When GaAgAt4 (space group I-4) is calculated with r²SCAN+rVV10 shifted to the HSE06 gap, the ordinary refractive index at 589 nm is 2.60 and the refractive index nc at 589 nm is 2.63.

We ran r2SCAN meta-GGA on Rh2NdGe2 (space group I4/mmm) and found that its volume-normalized absorption cross section of a small nanosphere in water (400–700 nm) is 19 μm²/μm³ and its volume-normalized absorption cross section of a small nanosphere in water (700–1350 nm) is 6.0 μm²/μm³.

When Co5Ta4As5 (space group I-4) is calculated with HSE06 hybrid DFT, the calculated direct band gap is 1.95 eV, the calculated band-gap energy (incl. SOC) is 1.84 eV and the calculated minimum direct band gap with spin-orbit coupling is 1.94 eV.

We ran r²SCAN+rVV10 on Ag4TeCl2 (space group Cc) and found that its energy above the hull (EAH) is 25 meV per atom, its cohesive energy (E_coh) is 2.95 eV/atom, its mass density is 6.45 g cm⁻³ and its formation enthalpy with spin-orbit coupling is -0.397 eV/atom.

When C10H4O2S4 (space group P-1) is calculated with r²SCAN+rVV10, the energy above the hull (EAH) is 259 meV per atom, the cohesive energy (E_coh) is 5.28 eV/atom and the mass density is 1.88 g cm⁻³.

When ordered PbS0.4Se0.2Te0.4 (space group I4mm) (+1.6% (110) biaxial strain) is calculated with BLYP, the calculated smallest valence-to-conduction band gap at the same k-point is 0.751 eV.

We ran r2SCAN meta-GGA on the (001) facet of CoLuC (space group P42/mmc) (top layer half a layer of Lu, then CoC) and found that its work function φ is 2.10 eV.

When Zr3Al (space group Pm-3m) is calculated with r²SCAN+rVV10, the adhesion energy per unit area on Al(001) calculated with r2SCAN+rVV10 is 3.30 J m⁻² and the adhesion-to-cohesion ratio for contact with aluminum (001) at the r²SCAN-rVV10 level is 1.348.

When Au18Ag12Cu3Pt2Pd (space group P-3m1) is calculated with r2SCAN meta-GGA, the volume is 16.7 Å^3/atom.

We ran HSE06 hybrid DFT on ordered Mg2Sc3Hf0.5Zr0.5 (space group I4/mmm) and found that its electronic density of states near the Fermi level (within about 0.4 eV) is 0.721 states/eV per atom.

We ran PET-OMat-S (machine-learned potential) on CoLa2Ba (space group R-3m) and found that its enthalpy of formation is -0.05 eV/atom.

We ran r2SCAN meta-GGA on BaCuGaP2 (space group P21/c) and found that its volume is 21.3 Å^3/atom.